DFT results

Pb<sub>3</sub>Sn<sub>2</sub>S<sub>4</sub>Se in I4mm, no. 107 was studied in r²SCAN, where its cell volume (20 atoms) equals 534.3 Å³.
VSiO(PO<sub>4</sub>)<sub>2</sub> in P-1, no. 2 was studied in r²SCAN, where its cell volume (Z = 2) equals 360.9 Å³.
Within r2SCAN+U, Ba2CoSiO6 in P21 is found to have a cell volume (20 atoms) of 329.8 Å³.
HfN in P63/mmc was studied in r²SCAN, where its cell volume (16 atoms) equals 185.8 Å³ and its volume per atom equals 11.61 Å³.
Within r2SCAN+D3(BJ), Ga3AlN4 in P-4m2 is found to have a cell volume (8 atoms) of 88.62 Å³ and a volume per atom of 11.08 Å³.
Within HSE06, TaFeN<sub>4</sub> in P2<sub>1</sub>2<sub>1</sub>2, no. 18 is found to have a cell volume (Z = 2) of 107.3 Å³.
Zr4CAs in Cmc21 was studied in r²SCAN, where its cell volume (24 atoms) equals 451.9 Å³ and its volume per atom equals 18.83 Å³.
Within PBEsol, HfRuAl<sub>2</sub> in F-43m, no. 216 is found to have a cell volume of 248.8 Å³, a number of formula units Z of 4 and a volume per atom of 15.55 Å³.
CaZn<sub>5</sub>As<sub>4</sub> in P-3m1, no. 164 was studied in PBEsol, where its cell volume (10 atoms) equals 191.2 Å³.
YCuAl<sub>5</sub> in P4/mmm, no. 123 was studied in PBEsol, where its cell volume equals 122.6 Å³ and its number of formula units Z equals 1.
Cd<sub>2</sub>Be<sub>2</sub>ZnTe<sub>5</sub> in R3m, no. 160 was studied in PBEsol, where its cell volume (hexagonal axes) equals 837.7 Å³ and its number of formula units Z equals 3.
AgVO3 in R-3 was studied in PBEsol, where its cell volume (hexagonal axes) equals 347.4 Å³, its number of formula units Z equals 6 and its volume per atom equals 11.58 Å³.
Within r²SCAN, Hf<sub>2</sub>TiO<sub>6</sub> in C2/m, no. 12 is found to have a cell volume (18 atoms) of 243.9 Å³.
Within HISS, Pt<sub>5</sub>InGe in P4/mmm, no. 123 is found to have a cell volume (7 atoms) of 112.5 Å³ and a volume per atom of 16.07 Å³.
HfSnS4 in Cmmm was studied in MACE-MPA-0 (machine-learned potential), where its cell volume equals 275.8 Å³ and its number of formula units Z equals 2.
Within r²SCAN, Mg<sub>14</sub>CdZnO<sub>16</sub> in P4/mmm, no. 123 is found to have a cell volume of 307.8 Å³ and a number of atoms in the cell of 32.